- amorphous Mo72Ti16Ta12: r2SCAN (remark: a learned potential made the glass; some cells are partly ordered) Kubo–Greenwood ρdc at 300 K 116 μΩ cm